Compound & Space group & Method & Result \\
\hline
monoclinic YNbO4 & - & r2SCAN shifted to the HSE06 gap & refractive index at 589 nm (along b) 2.09; refractive index at 589 nm (nearly perpendicular to the bc plane) 2.12; refractive index at 589 nm (at 8° from c) 2.20 \\
monoclinic CdHClF2 & P2_1/m, #11 & r2SCAN+rVV10 shifted to the HSE06 gap & refractive index at 589 nm (perpendicular to the ab plane) 1.78; refractive index at 589 nm (along b) 1.80; refractive index at 589 nm (along a) 1.87 \\
monoclinic Na3Mg2P5O16 & P2/c, #13 & r2SCAN shifted to the HSE06 gap & refractive index at 589 nm (at 25° from c) 1.53; refractive index at 589 nm (along b) 1.53; refractive index at 589 nm (at 25° from a) 1.55 \\
monoclinic Ag2CrTi2S6 & C2/m, #12 & r2SCAN shifted to the HSE06 gap & refractive index at 589 nm (at 18° from c) 3.25; refractive index at 589 nm (along b) 3.96; refractive index at 589 nm (at 18° from a) 3.89 \\
SrZr4N6 & Cmcm & r2SCAN shifted to the HSE06 gap & refractive index at 589 nm (along a) 3.36; refractive index at 589 nm (along b) 3.26; refractive index at 589 nm (along c) 3.02 \\
monoclinic LiSrCoF6 & P2_1/c, #14 & r2SCAN+U shifted to the HSE06 gap & refractive index at 589 nm (at 40° from c) 1.50; refractive index at 589 nm (at 43° from a) 1.53; refractive index at 589 nm (along b) 1.53 \\
Sr2UAmO6 & P21/c & r2SCAN+U shifted to the HSE06 gap & refractive index at 589 nm (at 23° from c) 2.03; refractive index at 589 nm (along b) 2.05; refractive index at 589 nm (at 12° from a) 2.05 \\
CuMgPu2O8 & Cmmm & r2SCAN shifted to the HSE06 gap & refractive index at 589 nm (along a) 2.78; refractive index at 589 nm (along b) 2.41; refractive index at 589 nm (along c) 3.96 \\
orthorhombic Mg2CrO2(BO3) & Pbam, #55 & r2SCAN+U shifted to the HSE06 gap & refractive index at 589 nm (along a) 1.82; refractive index at 589 nm (along b) 1.79; refractive index at 589 nm (along c) 1.85 \\
orthorhombic CsKSnO3 & Cmcm, #63 & r2SCAN shifted to the HSE06 gap & refractive index at 589 nm (along a) 1.76; refractive index at 589 nm (along b) 1.77; refractive index at 589 nm (along c) 1.81 \\
orthorhombic ordered Cs0.25Rb0.75I & Cmmm, #65 & r2SCAN+rVV10 shifted to the HSE06 gap & refractive index at 589 nm (along a) 1.74; refractive index at 589 nm (along b) 1.73; refractive index at 589 nm (along c) 1.73 \\
rhombohedral K3NaCe3S8 & R-3m, #166 & r2SCAN+rVV10 shifted to the HSE06 gap & refractive index at 589 nm (across c) 3.05; refractive index at 589 nm (along c) 2.39 \\